barium thorium oxide (Ba2ThO4) (space group Pbam, orthorhombic)
functional: r2SCAN
unit cell volume: 270.3 Å³
number of formula units Z: 2
volume per atom: 19.31 Å³

Cs-K-Na compound CsKNa (space group P4/nmm, tetragonal)
functional: r2SCAN+rVV10
unit cell volume (Z = 2): 450.2 Å³